First-principles data

Al2SSeTe [P1] / PET-OMat-S (machine-learned potential) / unit-cell volume (5 atoms) 137.7 Å³
delta′-LiAl3 [Pm-3m] / r2SCAN / unit cell volume (4 atoms) 63.99 Å³